Simulation summary

* GaRhLi₂ in F-43m, +1.2% biaxial strain parallel to (001): PBEsol+DMFT electronic specific-heat coefficient γ 3.192 mJ/(mol K²)